[r2SCAN] Na2LiGaP2 (space group Cmce): EFG V_zz (Li) = 0.013 ×10²¹ V/m², EFG asymmetry parameter η at the Li site = 0.18, Li quadrupolar coupling magnitude = 0.013 MHz, highest Li NQR frequency = 0.006 MHz, EFG V_zz (Ga) = 0.33 ×10²¹ V/m², EFG asymmetry parameter η at the Ga site = 0.18